Crystal & Space group & Method & Remark & Total magnetic moment per formula unit [μB] \\
\hline
WMoCo6 & P4/mmm & GGA-PBE & another spin order may be lower & 1.66 \\